Calculated properties

Crystal; Symmetry; Functional; Remark; Net magnetic moment [μB per formula unit]
cubic double perovskite Cs2BiInBr6; -; r2SCAN; -; 0.00
PrPtH5; Pmc21; r2SCAN; 4f moments left out; 0.00
Sc2N; Fd-3m; r2SCAN+rVV10; -; 0.00
OsCl2F6; R-3; OFR2; another spin order may be lower; 2.00
Lu4Os3Ga5; Amm2; PBE; -; 0.00
CeNiSb; P63/mmc; r2SCAN; -; 1.04
LiBeAs; P4/nmm; r2SCANh; -; 0.00
CeSi (cerium monosilicide); Pnma; PBE; -; 0.83
Ca4MgRh3H12; Im-3m; r2SCAN; -; 0.00
MnNi2Zn; I4/mmm; WC; another spin order may be lower; 4.06
SrCoF5; C2/c; r2SCAN+U; -; 0.00
ScFeGe; Pnma; r2SCAN; -; 0.00